Simulation summary

WMoGeSi3 [Amm2, #38] / PET-OMat-S (machine-learned potential) / conventional cell volume: 168.5 Å³ / number of atoms in the cell: 12
Cd2AsBr [I-42d, #122] / r2SCAN+rVV10 / conventional cell volume (Z = 4): 489.6 Å³
InAuO2 [P63/mmc, #194] / r²SCAN / conventional cell volume (Z = 2): 118.0 Å³ / volume per atom: 14.75 Å³
FeSO4·2H2O [Pccn] / r2SCAN+U / conventional cell volume: 445.4 Å³ / number of formula units Z: 4 / volume per atom: 9.280 Å³
La4WAs2Te [P2/m, #10] / r²SCAN / conventional cell volume: 244.2 Å³ / number of formula units Z: 1
Rh4IrPtCu6 [Cm, #8] / GGA-PBEsol / conventional cell volume (24 atoms): 305.9 Å³
211 MAX phase Nb2AlC / GGA-PBEsol / conventional cell volume (Z = 2): 114.5 Å³ / volume per atom: 14.32 Å³
delafossite ScAgO2 / MACE-MPA-0 (machine-learned potential) / conventional cell volume (hexagonal axes, 12 atoms): 171.8 Å³
Sr2IrO5 [Pnma, #62] / r²SCAN / conventional cell volume (32 atoms): 433.0 Å³
K2YCoO4 [Pm, #6] / r²SCAN / conventional cell volume (8 atoms): 120.8 Å³
SrPdInGa3 [Cmcm, #63] / PET-OMat-S (machine-learned potential) / conventional cell volume: 520.8 Å³ / number of atoms in the cell: 24 / volume per atom: 21.70 Å³
LiLaTe2 [I41/amd] / r2SCAN+rVV10 / conventional cell volume: 514.4 Å³ / number of atoms in the cell: 16